We ran DFT-r2SCAN on PrReOsB2 [Fdd2] and found that its unit cell volume (Z = 8) is 616.0 Å³.

We ran DFT-HSE06 on Cs₂TiF₆ [P3̄m1, no. 164] and found that its unit cell volume is 174.2 Å³, its number of atoms in the cell is 9 and its volume per atom is 19.36 Å³.

We ran DFT-HSE06 on CoTeO [P4/nmm] (remark: doubtful) and found that its unit cell volume is 112.7 Å³ and its number of formula units Z is 2.

We ran DFT (LDA) on Rb₂AuInBr₆ [Fm3̄m, no. 225] and found that its unit cell volume is 1244 Å³ and its number of atoms in the cell is 40.

When In₃GaSnSb₂Te [Cm, no. 8] is calculated with r2SCAN+rVV10, the unit cell volume is 537.3 Å³ and the number of formula units Z is 2.

When BaSiBi₂ [P1̄, no. 2] is calculated with DFT-r2SCAN, the unit cell volume is 2762 Å³ and the number of atoms in the cell is 80.

We ran DFT (LDA) on ZnHgSeTe [R3m, no. 160] and found that its unit cell volume (hexagonal axes) is 326.6 Å³ and its number of atoms in the cell is 12.

We ran r2SCAN+rVV10 on Cs₃BiCl₆ [P4₂/m, no. 84] and found that its unit cell volume is 675.2 Å³, its number of atoms in the cell is 20 and its volume per atom is 33.76 Å³.